Compound, Space group, Case, Theory, Result
orthorhombic LiWSbO6, No. 60, -, r²SCAN, principal EFG component Vzz at the Li site -0.024 ×10²¹ V/m²; ηQ(Li) 0.83; magnitude of e²qQ/h at the Li site 0.023 MHz; maximum lithium nuclear quadrupole resonance (NQR) frequency 0.013 MHz; principal EFG component Vzz at the W site 25.2 ×10²¹ V/m²; ηQ(W) 0.58
tetragonal Mn2Ga5, No. 127, "(100)-oriented surface, Mn termination above Ga", r²SCAN, work function Φ 4.20 eV
tetragonal Fe2Pd3Cu, No. 123, -, r²SCAN, average imaginary part of the interband relative permittivity (800–2500 nm) 27
C4H10SeSn, P21/c, -, r2SCAN+rVV10, electron density-of-states effective mass 2.5 m0; electron effective density of states (Nc) at 300 K 1e+20 cm⁻³; energy separation to the next conduction band 0.10 eV; hole effective mass mh* 2.3 m0; valence-band density-of-states effective mass 3.4 m0; valence band effective density of states Nv at 300 K 1.6e+20 cm⁻³
cubic CePu2O4, No. 227, -, r2SCAN+U, distance between the nearest cerium and oxygen atoms 2.36 Å; distance between the nearest plutonium and oxygen atoms 2.40 Å
Ce9YO20, P-1, -, r²SCAN, occupation n_5d per Ce atom 1.3; occupied Ce 5d band center relative to the Fermi level -2.47 eV; occupation n_4f per Ce atom 0.9; occupied Ce 4f band center relative to the Fermi level -0.94 eV; occupation n_4d per Y atom 1.1; occupied Y 4d band center relative to the Fermi level -2.10 eV
orthorhombic Ca6PtZn5, No. 65, -, r²SCAN, Im ε_inter at ħω = 3 eV 7.0; Im ε_inter at ħω = 5 eV 3.9
Pt5InSi, P4/mmm, -, r²SCAN, room-temperature resistivity 16.0 μΩ·cm